{"compound": "In₄CrCl₇", "space_group": "C2/m", "method": "r2SCAN+U+rVV10", "spin polarisation of current [%]": 72}
{"compound": "K₂CuCoF₆", "space_group": "P4/mmm", "method": "r2SCAN+U", "spin polarisation of current [%]": 100}
{"compound": "Cs2Cu2PuO6", "space_group": "C2/m", "method": "r2SCAN+U", "spin polarisation of current [%]": 100}
{"compound": "Ag₄InF₈", "space_group": "R3̄m", "method": "r²SCAN", "spin polarisation of current [%]": -100}
{"compound": "C₂₈H₂₆FeN₄O₁₈", "space_group": "P1̄", "method": "r2SCAN+rVV10", "spin polarisation of current [%]": -97}
{"compound": "Fr₅PdO₂Se", "space_group": "P4/mmm", "method": "r2SCAN+rVV10", "spin polarisation of current [%]": -100}
{"compound": "CePt2Sn2", "space_group": "P4/nmm", "method": "r²SCAN", "spin polarisation of current [%]": -4}